r2SCAN+SOC gives Zr2B3 (No. 63) a calculated VBM–CBM gap of 0.00 eV.
r²SCAN gives RbBC4N4 (No. 88) a N quadrupolar coupling constant CQ (absolute value) of 4.33 MHz and a max. NQR freq. (N) of 3.27 MHz.